{"compound": "MnRe3Ga4Si4", "space_group": "I4mm", "system": "+3% uniaxial strain along [110]", "method": "hybrid DFT (HSE06)", "calculated smallest direct gap [eV]": 0.881}
{"compound": "Ca1 Cl2 S1 Sr1", "space_group": "P2/m", "method": "vdW-DF-C09", "hole mass (harmonic mean over directions) [m_e]": 1.003, "shear modulus (Hill average) [GPa]": 15.69, "Young's modulus (Hill average) [GPa]": 39.80, "highest zone-centre vibration of the computed cell [cm⁻¹]": 267.8, "energy of mixing from Ca2SCl2 and Sr2SCl2 in the R-3m structure [meV/atom]": 7.469, "Poisson's ratio (Hill average)": 0.268}
{"compound": "terbium copper antimonide Tb₃Cu₃Sb₄", "space_group": "I4̄3d", "system": "evaluated at temperature T = 300 K", "method": "DFT (r2SCAN)", "frequency below which heat is carried in 100 nm grains (50%) [cm-1]": 49, "frequency below which heat is carried in 100 nm grains (90%) [cm-1]": 124}
{"compound": "Ni8Cu", "space_group": "I4/mmm", "system": "neutral Cu-on-Ni antisite (next to 2 Cu and 10 Ni), 27-atom cell, Ni-rich", "method": "r2SCAN+rVV10", "remark": "doubtful: it includes the strain energy of another functional's geometry", "defect formation energy [eV]": -0.15}
{"compound": "cesium yttrium iron sulfide CsYFeS₃", "space_group": "P2₁/m", "method": "r2SCAN+rVV10", "mean Bader charge (Cs) [e]": 0.82, "mean Bader charge (Y) [e]": 2.01, "mean Bader charge (Fe) [e]": 0.93, "mean Bader charge (S) [e]": -1.26}
{"compound": "C24H24Cl6Cu2N4O8", "space_group": "P-1", "system": "(001) surface, ending in H (out of CuO2H3) over C, N, H (out of CH), CCl, half a plane of H and N, from the bulk band edges", "method": "hybrid DFT (HSE06)", "surface ionization energy [eV]": 6.65}
{"compound": "KEuBr3", "space_group": "Cmcm", "method": "r2SCAN+rVV10", "quadrupole coupling size (Eu) [MHz]": 65.0, "highest NQR line (Eu) [MHz]": 18.2}
{"compound": "lanthanum yttrium oxide LaYO₃", "space_group": "R3̄", "system": "R3̄ ordering, 50% unlike pairs", "method": "hybrid DFT (HSE06)", "remark": "doubtful: a label or description may not fit the structure that was computed", "energy relative to the R-3 order with 61% unlike pairs [meV/atom]": 30.06}
{"compound": "As1 Ge2 S2", "space_group": "C2/m", "method": "r2SCAN+rVV10", "mean interband ε2 from 800 to 2500 nm": 5.0}
{"compound": "Hf2IrPdSi2", "space_group": "Pmc21", "method": "DFT (r2SCAN)", "density [g/cm³]": 12.44, "mean distance to the nearest neighbour [Å]": 2.546}
{"compound": "barium silver scandium telluride BaAgScTe₃", "space_group": "Cmcm", "method": "r2SCAN+rVV10", "shear modulus [GPa]": 23.2, "Young's modulus [GPa]": 59.0, "Poisson ratio": 0.27, "density [g/cm³]": 6.15, "hydrostatic bulk modulus [GPa]": 42.9, "universal anisotropy index": 0.48}
{"compound": "Ti5Co4Al", "space_group": "P4/mmm", "system": "-1% biaxial strain in the (110) plane", "method": "DFT-PBEsol", "strain normal to the (110) plane [%]": 1.055}